Within r2SCAN meta-GGA, Cr14WV (Cmmm) is found to have an average volume of vanadium atoms by Bader partitioning of 11.2 Å³, an average volume of tungsten atoms by Bader partitioning of 18.8 Å³ and an average volume of chromium atoms by Bader partitioning of 12.8 Å³.
AlYO3 perovskite (P = 3 GPa) was studied in r2SCAN meta-GGA, where its a-axis lattice constant equals 5.295 Å, its unit-cell edge length b equals 7.346 Å, its c lattice constant equals 5.160 Å, its mass density equals 5.423 g/cm^3, its ⟨dNN⟩ equals 1.963 Å and its shortest center-to-vertex distance in the Y coordination polyhedron equals 2.245 Å. As measured, AlYO3 (perovskite, Pnma) has a = 3.68 Å (pseudocubic one-formula cell, on the paper's own axes). As measured, AlYO3 (perovskite, Pnma) at ambient pressure has a density of 5.35 g/cm³ (from unit-cell volume).
Within DFT (PBEsol), WNa2F6 (Immm) (fixed Na2UF6 cell) is found to have a ⟨dNN⟩ of 2.158 Å and an average of the 8 shortest interatomic distances from the W site of 2.153 Å.
Within DFT (PBEsol), TiRhSn (P63/mmc) is found to have a lowest zone-center optical phonon frequency (negative if imaginary) of 69.58 cm⁻¹, a basal-plane resistivity due to electron-phonon scattering at 300 K of 43.42 μΩ·cm, a phonon resistivity ρph parallel to c at T = 300 K of 13.10 μΩ·cm, a λep of 0.487 and an electron mean free path (EMFP) at 300 K of 4.328 nm.